Calculated properties

At the r2SCAN level, Ba2AgAu3Al4 in P-4m2 shows an E_hull of 51 meV/atom, an E_coh of 3.71 eV per atom, a N(EF) of 0.58 per eV per atom, a band value of the electronic specific heat coefficient of 13.7 mJ/(mol K²), a D_calc of 7.87 g/cc and a SOC-corrected formation energy of -0.570 eV per atom. At the r2SCAN level, Ti5Fe4Pd in P4/mmm shows an E_hull of 9 meV/atom, an E_coh of 4.90 eV per atom, a N(EF) of 0.66 per eV per atom, a band value of the electronic specific heat coefficient of 15.5 mJ/(mol K²) and a D_calc of 6.83 g/cc. At the r2SCAN level, intermetallic SrRuZn3 in C2/m, no. 12 shows an E_hull of 43 meV/atom, an E_coh of 2.66 eV per atom, a N(EF) of 0.22 per eV per atom, a band value of the electronic specific heat coefficient of 2.60 mJ/(mol K²) and a D_calc of 6.56 g/cc. According to r2SCAN, SrPdSn in Pnma has an E_hull of 19 meV/atom, an E_coh of 3.84 eV per atom, a N(EF) of 0.38 per eV per atom, a band value of the electronic specific heat coefficient of 2.70 mJ/(mol K²), a D_calc of 6.98 g/cc and a SOC-corrected formation energy of -0.787 eV per atom. At the r2SCAN level, SrPt2Cd4 in P42/mnm shows an E_hull of 0.0 meV/atom, an E_coh of 3.02 eV per atom, a N(EF) of 0.32 per eV per atom, a band value of the electronic specific heat coefficient of 5.25 mJ/(mol K²), a D_calc of 10.03 g/cc and a SOC-corrected formation energy of -0.505 eV per atom. At the r2SCAN level, intermetallic Sc2Ga2Sn in P4/mbm, no. 127 shows an E_hull of 35 meV/atom, an E_coh of 4.02 eV per atom, a N(EF) of 0.35 per eV per atom, a band value of the electronic specific heat coefficient of 4.10 mJ/(mol K²), a D_calc of 5.82 g/cc and a SOC-corrected formation energy of -0.618 eV per atom. According to r2SCAN, intermetallic Ca2AuZn4Ga3 in P-4m2, no. 115 has an E_hull of 49 meV/atom, an E_coh of 2.61 eV per atom, a N(EF) of 0.39 per eV per atom, a band value of the electronic specific heat coefficient of 9.3 mJ/(mol K²), a D_calc of 6.53 g/cc and a SOC-corrected formation energy of -0.415 eV per atom. According to r2SCAN, FeCo4Zn in Cmmm has an E_hull of 41 meV/atom, an E_coh of 4.23 eV per atom, a N(EF) of 0.70 per eV per atom, a band value of the electronic specific heat coefficient of 9.90 mJ/(mol K²) and a D_calc of 8.68 g/cc. According to r2SCAN, Zr3NiPtAuZn3 in P-6, no. 174 has an E_hull of 0.0 meV/atom, an E_coh of 4.56 eV per atom, a N(EF) of 0.57 per eV per atom, a band value of the electronic specific heat coefficient of 12.15 mJ/(mol K²), a D_calc of 10.01 g/cc and a SOC-corrected formation energy of -0.650 eV per atom. At the r2SCAN level, strontium cobalt germanide (SrCoGe2) in Cmcm, no. 63 shows an E_hull of 84 meV/atom, an E_coh of 3.93 eV per atom, a N(EF) of 0.48 per eV per atom, a band value of the electronic specific heat coefficient of 4.52 mJ/(mol K²) and a D_calc of 6.24 g/cc. According to r2SCAN, Ti6MoZn5 in Cmmm has an E_hull of 12 meV/atom, an E_coh of 3.66 eV per atom, a N(EF) of 0.81 per eV per atom, a band value of the electronic specific heat coefficient of 22.9 mJ/(mol K²) and a D_calc of 6.40 g/cc. At the r2SCAN level, intermetallic AgAu5 in Cmmm, no. 65 shows an E_hull of 2 meV/atom, an E_coh of 3.37 eV per atom, a N(EF) of 0.26 per eV per atom, a band value of the electronic specific heat coefficient of 3.60 mJ/(mol K²), a D_calc of 17.31 g/cc and a SOC-corrected formation energy of -0.037 eV per atom. At the r2SCAN level, TaNb2VN in P4/mmm shows an E_hull of 73 meV/atom, an E_coh of 6.66 eV per atom, a N(EF) of 0.41 per eV per atom, a band value of the electronic specific heat coefficient of 4.85 mJ/(mol K²), a D_calc of 9.78 g/cc and a SOC-corrected formation energy of -0.610 eV per atom. According to r2SCAN+rVV10, La8Sb5As in I-4, no. 82 has an E_hull of 18 meV/atom, an E_coh of 5.00 eV per atom, a N(EF) of 1.11 per eV per atom, a band value of the electronic specific heat coefficient of 36.5 mJ/(mol K²), a D_calc of 6.75 g/cc and a SOC-corrected formation energy of -1.367 eV per atom. According to r2SCAN, CaFe2O4-type NaRh2O4 has an E_hull of 0.0 meV/atom, an E_coh of 4.54 eV per atom, a N(EF) of 0.18 per eV per atom, a band value of the electronic specific heat coefficient of 2.87 mJ/(mol K²) and a D_calc of 6.63 g/cc. According to r2SCAN, intermetallic Pd2Pt8Zn in C2/m, no. 12 has an E_hull of 9 meV/atom, an E_coh of 5.17 eV per atom, a N(EF) of 1.16 per eV per atom, a band value of the electronic specific heat coefficient of 30.1 mJ/(mol K²), a D_calc of 18.48 g/cc and a SOC-corrected formation energy of -0.151 eV per atom.